Simulation summary

zircon-type HfSiO4 | HSE06+BSE | binding energy of the first direct exciton: 1.007 eV | optical gap (lowest bright exciton): 6.612 eV | real part of the complex refractive index at 589 nm with excitonic effects: 2.020
tetragonal Hf8Si (I4/mmm, tetragonal) | r2SCAN | mean atomic volume: 20.9 Å3/atom
cubic BaF2(110) covered by tetragonal Pt2Si(101), lattice match 2 | r2SCAN+rVV10 with HSE06 band edges (remark: this method failed a lab check: a barrier's change between two metals on one substrate) | n-type barrier height: 4.04 eV | p-type barrier height: 4.80 eV
monoclinic Ba2FeO4 (P21/c, monoclinic) | r2SCAN+U | c_v at 298 K: 0.371 J/(g K)
AgTaCl6 (R-3), -0.75% biaxial strain in the (0001) plane | r2SCAN | lowest optical-branch frequency at the BZ center (negative for an imaginary mode): 49.51 cm-1
orthorhombic Ta2Ni3S8 (Pbam, orthorhombic), Mn_Ni defect, at (x, y, z) = (0.15, 0.27, 0), Wyckoff 4g | r2SCAN with HSE06 band edges | no. of unpaired e⁻ (charge +1): 4 | no. of unpaired e⁻ (charge 0): 3
hexagonal ordered W0.25Mo0.75Se2 (P-6m2, hexagonal), at a temperature of 300 K | r2SCAN+rVV10 | median phonon group velocity (heat-carrying modes, minimum-κ direction): 1.4 km s⁻¹ | median τ_ph (heat carriers, lowest-κ direction): 150 ps
tetragonal Ir8Ag (I4/mmm, tetragonal) | PBEsol | mean atomic volume: 14.7 Å3/atom
monoclinic BaNi2Bi2 (C2/m, monoclinic) | r2SCAN | theoretical energy gap including spin-orbit interaction: 0.00 eV
monoclinic LiAc2WO6 (P21/c, monoclinic) | r2SCAN+U | number of electrons in occupied 2p states per O atom: 4.8 | VBM-referenced center of mass of the occupied O 2p partial DOS: -4.10 eV
rhombohedral Ir (R-3m, rhombohedral) | r2SCAN | real dielectric function ε_1(633 nm): -15 | imaginary part of the dielectric function at 633 nm: 38
trigonal HfMo3V2N6 (P3m1, trigonal) | AM05 (remark: doubtful: it includes the strain energy of another functional's geometry) | enthalpy of formation: -1.06 eV atom⁻¹
rhombohedral ZnInGaO4 (R3m, rhombohedral), Ir_Zn defect | HSE06 (remark: further charges may be stable) | emission linewidth at 300 K for hole capture by the +1 charge state: 0.66 eV
trigonal TlBaScF6 (P312, trigonal) | HSE06 | theoretical direct band gap: 5.74 eV | theoretical energy gap including spin-orbit interaction: 5.42 eV | theoretical minimum vertical band gap in the presence of SOC: 5.57 eV
trigonal NaTh2Ga2Ge2N2 (P-3m1, trigonal), (0001) slab | r2SCAN+rVV10 | electron work function: 2.82 eV
Fr2AgGa3F12 (R-3m) | r2SCAN | energy above the convex hull: 0.0 meV per atom | mass per unit volume: 5.63 g/cm^3 | formation energy E_f calculated with spin–orbit coupling (SOC): -2.800 eV atom⁻¹
trigonal ScAgSe2 (P-3m1, trigonal) | PBEsol | lowest optical-branch frequency at the BZ center (negative for an imaginary mode): 63.37 cm-1 | average lattice thermal conductivity at 300 K: 1.231 W/mK | lattice thermal conductivity perpendicular to the c axis at 300 K: 1.354 W/mK | κ_ph ∥ c at 300 K: 0.984 W/mK | isotopically pure lattice thermal conductivity κ_pure at 300 K, averaged over x, y and z: 1.233 W/mK
orthorhombic Zr6TiAl5 (Immm, orthorhombic) | r2SCAN | ⟨V_Bader⟩(Zr): 18.3 Å3 | ⟨V_Bader⟩(Ti): 15.1 Å3 | ⟨V_Bader⟩(Al): 21.6 Å3
trigonal PdPt2Te6 (P-31m, trigonal) | HSE06 | theoretical energy gap including spin-orbit interaction: 0.00 eV
tetragonal SrPt2SbAs (P4/nmm, tetragonal) | r2SCAN | absorption cross section per particle volume (C_abs/V) for a small sphere immersed in water, 400 to 700 nm: 26 μm²/μm³ | absorption cross section per particle volume (C_abs/V) for a small sphere immersed in water, 700 to 1350 nm: 6.0 μm²/μm³
Ba2ZnAl (Imm2), -1.5% biaxial strain in the (100) plane | optB88-vdW (remark: doubtful: the k-mesh, or the interpolation on it, may be too coarse) | DOS within ~0.2 eV of E_F: 0.776 states/eV per atom | Fermi velocity averaged over the Fermi surface: 3.600 10⁵ m/s | ΔE vs. the undeformed cell: 3.245 meV per atom
tetragonal Sr2Pd4GaSb3 (P-4m2, tetragonal) | r2SCAN | N(E_F): 0.53 per eV per atom
tetragonal K2MgB4N4H20 (I41/a, tetragonal) | r2SCAN + SOC | valence-band spin splitting: 0.00 meV | spin-splitting parameter α of the valence band: 0.00 eV Å | spin splitting Δ_CB: 0.00 meV | linear spin-splitting coefficient of the conduction band: 0.00 eV Å
tetragonal Zr2NiZn (P4/mmm, tetragonal) | r2SCAN | real dielectric function ε_1(633 nm): 1.6 | imaginary part of the dielectric function at 633 nm: 18
rhombohedral Ba4IrO6 (R-3c, rhombohedral) | r2SCAN and HSE06 | highest LO frequency of the IR-active modes: 534 cm-1
tetragonal EuRuB (P4/nmm, tetragonal) | r2SCAN+rVV10 | N(E_F): 0.65 per eV per atom
Zr3Ni2Ga4 (C2/m) | r2SCAN | V_zz(Ni): -2.92 ×10²¹ V/m² | (V_xx − V_yy)/V_zz at the Ni site: 0.77 | absolute value of the nuclear quadrupole coupling constant of nickel: 11.4 MHz | highest nuclear quadrupole resonance frequency of nickel: 6.25 MHz
hexagonal Ca5Ir3O12 (P-62m, hexagonal), Er_Ca defect (6-fold site), substitution level 1/10 | PBEsol | DOS within ~0.4 eV of E_F: 0.602 states/eV per atom | near-E_F spin polarization: -17.90 % | maximum atom-resolved spin moment: 2.794 Bohr magnetons
orthorhombic ZnHfO3 (Amm2, orthorhombic) | PBEsol | mass per unit volume: 5.783 g/cm^3 | nearest-neighbor distance averaged over all atoms: 1.952 Å | lattice parameter along the a axis: 3.255 Å | unit-cell parameter b: 5.702 Å | c lattice constant: 9.031 Å | average distance from the Hf site to its 4 nearest neighbors: 1.938 Å
cubic Y3In5O12 (Ia-3d, cubic) | r2SCAN shifted to the HSE06 gap | n_∞: 1.97 | electronic part of the relative permittivity (ε_el): 3.89 | index of refraction at 589 nm: 2.02 | reciprocal dispersive power: 27 | direct absorption edge (α = 1 μm⁻¹): 3.84 eV | theoretical onset–gap separation (E_onset − E_gap): 0.38 eV
trigonal Hf3NbC2Si2 (P3m1, trigonal) | TM | DOS within ~0.2 eV of E_F: 0.459 states/eV per atom
Bi2MgSe4 (R-3m) | r2SCAN+rVV10 | average frequency weighted by the Bi partial VDOS: 77 cm-1 | average frequency weighted by the Mg partial VDOS: 190 cm-1 | average frequency weighted by the Se partial VDOS: 125 cm-1